Calculated properties

## Zr₂Ni (space group I4/mcm), 3 GPa
r2SCAN results
resistivity times mean free path, ρλ (along c): 16.00 10⁻¹⁶ Ω m²

## PtCuAl₄ (space group I422)
r2SCAN results
resistivity times mean free path, ρλ (along c): 10.36 10⁻¹⁶ Ω m²

## Pt₂Al₃ (space group P3̄m1)
r2SCAN results
resistivity times mean free path, ρλ (along c): 28.91 10⁻¹⁶ Ω m²

## LaLiSi (space group P6₃/mmc)
PBEsol results
resistivity times mean free path, ρλ (along c): 72.12 10⁻¹⁶ Ω m²
Poisson's ratio (Hill average): 0.207
longitudinal speed of sound in a polycrystal: 5.179 km/s
transverse speed of sound in a polycrystal: 3.148 km/s
elastic Debye temperature: 367.4 K